Computed values

PBEsol run on orthorhombic TaFePb2O6 (#25) (remark: not the ground state) finished: unit cell volume (Z = 1) = 126.1 Å³
HSEsol run on AuCuAl (P3m1) finished: unit cell volume = 43.04 Å³, number of formula units Z = 1
r2SCAN+rVV10 run on rhombohedral CdHgNa2Br6 (#146) finished: unit cell volume (hexagonal axes, 30 atoms) = 855.6 Å³
r2SCAN run on orthorhombic PdCu5Y2Ba4O14 (#47) finished: unit cell volume = 348.7 Å³, number of atoms in the cell = 26
r2SCAN run on ScZrNi2Al4 (Amm2) finished: unit cell volume = 250.7 Å³, number of atoms in the cell = 16
r2SCAN+rVV10 run on orthorhombic AuK2Sb (#63) finished: unit cell volume (16 atoms) = 527.5 Å³
r2SCAN+rVV10 run on hexagonal GaNi6Mn (#187) finished: unit cell volume = 88.43 Å³, number of formula units Z = 1, volume per atom = 11.05 Å³
r2SCAN+U run on CuV2O6 (P-1) finished: unit cell volume (9 atoms) = 109.5 Å³